DFT results

Compound	Symmetry	Theory	rms vibrational amplitude of thulium along a single axis at T = 0 K [Å]	rms vibrational amplitude of oxygen along a single axis at T = 0 K [Å]	rms vibrational amplitude of sulfur along a single axis at T = 0 K [Å]
trigonal Tm₂O₂S	P3̄m1, no. 164	r2SCAN meta-GGA	0.029	0.052	0.047